Calculated properties

According to r2SCAN+rVV10, a film of Au (111) on Tl2PtCl6 (111) has a shortest distance across of 2.71 Å and an interface dipole of -0.101 eV.
According to r2SCAN+U, NiPtIrO6 [P-31c] has a rms displacement along one axis at 298 K (Ni) of 0.070 Å, a rms displacement along one axis at 298 K (Pt) of 0.054 Å, a rms displacement along one axis at 298 K (Ir) of 0.055 Å and a rms displacement along one axis at 298 K (O) of 0.073 Å.
At the hybrid DFT (HSE06) level, BaBi2O6 [C2/c] shows a calculated band gap of 2.46 eV. In experiments on BaBi2O6 (PbSb2O6 type, P-31m), the band gap is 1.93 eV.
At the hybrid DFT (HSE06) level, RbScPH [P63mc] shows a calculated band gap of 2.90 eV.
At the PBEsol0 level, S [P3221] shows a calculated band gap of 4.03 eV. Measurements on S (Fddd) find a band gap of 2.65 eV (298 K).
At the DFT (r2SCAN) level, HoPdTl [P-62m] shows a states at Fermi level with spin-orbit coupling of 0.71 per eV per atom.
At the DFT (r2SCAN) level, Cd2ScPaO6 [R3] shows an energy above hull of 51 meV/atom, a cohesive energy of 5.75 eV/atom, a density of 7.29 g/cm³ and a formation energy with spin-orbit coupling of -2.801 eV/atom.
According to DFT (r2SCAN), Pd3Cu2Au4 [C2/m] has a resistivity times mean free path along worst axis of 16.3 ×10⁻¹⁶ Ω m².
According to r2SCAN+rVV10, Ni(001) on TaN-ended TaN(10−11) (tungsten carbide structure) has a work of separation of 4.04 J/m², a work of adhesion (at most twice the metal's surface energy) of 4.04 J/m², a contact angle of 67 degrees and a spacing of 1.86 Å.
At the DFT (r2SCAN) level, the (01-12) Pd3CuAl4 surface [R3] (terminated by Pd (out of PdAl) over Al, Al, PdAl and Pd and, on the other side, terminated by Al (out of PdAl) over Cu) shows a mean surface energy of 1.79 J/m² and a mean tensile surface stress averaged over directions of 1.2 N/m.
According to hybrid DFT (HSE06), the (01-1) Gd5Y11O24 surface [P1] (terminated by GdO3 over 2 Y, from the bulk band edges) has a surface ionization energy of 5.68 eV.
At the DFT (r2SCAN) level, the (10-11) Sc16O15 surface [R-3m] (terminated by 3 O over 4 Sc) shows a work function of 2.72 eV.